Simulation summary

Formula	Symmetry	Functional	Result
SrSnP	P4/nmm	DFT-r2SCAN	volume of the conventional unit cell (Z = 2) 172.2 Å³; volume per atom 28.70 Å³
Cu3Au-type PtCu3	-	PET-OMAD-S (machine-learned potential)	unit cell volume (Z = 1) 49.28 Å³; volume per atom 12.32 Å³
α-Ga2O3	R-3c	GFN1-xTB (tight binding)	conventional cell volume (hexagonal axes) 312.7 Å³; number of atoms in the cell 30; volume per atom 10.42 Å³
BaAg2As2	I4/mmm	DFT-PBEsol	cell volume (10 atoms) 226.5 Å³
Fe6CoPd	R-3m	DFT-r2SCAN	volume of the conventional unit cell (hexagonal axes, Z = 3) 292.3 Å³; volume per atom 12.18 Å³
Zr2Fe3Ge	P63/mmc	DFT-PBEsol	cell volume V (12 atoms) 170.6 Å³; volume per atom 14.22 Å³
Hf5Al3	I4/mcm	PET-OMat-S (machine-learned potential)	unit cell volume 640.9 Å³; number of atoms in the cell 32
Sn2Pb3Si3	Amm2	r2SCAN+SOC	unit cell volume 495.5 Å³; number of formula units Z 2; volume per atom 30.97 Å³
BaMg2Cu3	P4/mmm	DFT-r2SCAN	conventional cell volume 116.4 Å³; number of formula units Z 1
perfluoromethane phase II	-	r2SCAN+D3(BJ)	conventional cell volume 238.2 Å³; number of atoms in the cell 20
HfPtGe	P63mc	DFT-r2SCAN	unit cell volume 105.7 Å³; number of formula units Z 2
TiSiO4	Pmmm	DFT-PBEsol	unit cell volume (12 atoms) 110.1 Å³